Computed values

PET-MAD (a learned potential that was trained on r2SCAN), at its own relaxed structure and not DFT's run on anglesite (PbSO4) in Pnma finished: formation energy = -1.6 eV per atom; vs observed: formation enthalpy = -219.9 kcal/mol (BaSO4 type, 298 K)
PBEsol run on AgCuHgSnTe4 in I-4 finished: formation energy = -0.1 eV per atom
r2SCAN+rVV10 run on Hf2TeSe4S2 in C2 finished: formation energy = -1.1 eV per atom
r2SCAN run on orthorhombic Ca6IrAg5 in Cmmm finished: formation energy = -0.3 eV per atom
HSE06 run on orthorhombic CdLaY in Cmcm (remark: doubtful: it includes the strain energy of another functional's geometry) finished: formation energy = -0.3 eV per atom
OFR2 run on rhombohedral TaRu4NiAl2 in R-3m (remark: doubtful: it includes the strain energy of another functional's geometry) finished: formation energy = -0.5 eV per atom
r2SCAN+rVV10 run on monoclinic RbAg2Br2Cl in P21/m finished: formation energy = -1.0 eV per atom
r2SCAN run on orthorhombic CoSn2 in Cmce finished: formation energy = 0.1 eV per atom